{"formula": "Zr2AsTe2", "sg": "R-3m", "xc": "r²SCAN+rVV10", "theoretical density [g/cm³]": 6.50, "E_hull (compound itself excluded from the hull) [meV per atom]": -18, "E_coh [eV/atom]": 5.20, "density of states at the Fermi level [per eV per atom]": 0.34}